Calculated properties

[r²SCAN+U] tetragonal CsBa₂Cr₂F₁₁ (I4/mmm), (001) face, outermost layer Cr, subsurface 4 F, from the bulk band edges: surface electron affinity = 2.61 eV
[r²SCAN+rVV10 with HSE06 band edges] NaCl-type NaI(110)/orthorhombic YAlO₃(100) interface: valence offset (film less substrate) = 1.54 eV, conduction offset (film less substrate) = -1.35 eV
[r²SCAN+rVV10] monoclinic CoTeSe₂ (P2₁/m): states at the Fermi level = 0.48 per eV per atom
[r²SCAN+rVV10] Cmcm InPO4(010) on P42/mnm GeO2(101): work of separation = 0.651 J/m², shortest distance across = 1.87 Å, interface dipole = -0.229 eV